DFT results

r²SCAN gives a random alloy of GdLaSn2O7 [Fd-3m] a mean sizes of spin moments in atomic spheres (Gd) of 6.85 μB.